Task: estimate the vdW-DF2 result for Hf₂Mn₃Fe (space group P6₃/mmc).
Answer: density of states within about 0.4 eV of the Fermi level 1.165 states/eV per atom, spin polarisation near the Fermi level 25.30 % and largest spin moment on one atom 1.704 μB

Task: estimate the r2SCAN+U result for MgFeV(P₂O₇)₂ (space group P1).
Answer: other spins edge below the valence band top 1.65 eV and other spins edge above the conduction band bottom 1.89 eV

Task: estimate the r2SCAN with spin–orbit coupling result for conduction electrons in tetragonal magnesium orthotitanate (remark: The electrons are so heavy that they may hop rather than move in bands, which the calculation assumes).
Answer: Seebeck coefficient at 900 K (doping 1e+18 per cm³) -845 μV/K, Seebeck coefficient at 900 K (doping 1e+19 per cm³) -646 μV/K, Seebeck coefficient at 900 K (doping 1e+20 per cm³) -448 μV/K and Seebeck coefficient at 900 K (doping 1e+21 per cm³) -251 μV/K

Q: What does r2SCAN meta-GGA give for K₂SrVB₅O₁₂ (space group P2₁)?
A: The quadrupole coupling size (V) is 3.49 MHz and the highest NQR line (V) is 0.685 MHz.